Zr₆Al₃BC₇ (space group #160) by r2SCAN => total magnetic moment 0.00 μB/formula unit
YMn₂Ge₂ (space group #139) by BEEF-vdW (remark: other calculations of this phase find no net moment) => total magnetic moment 4.17 μB/formula unit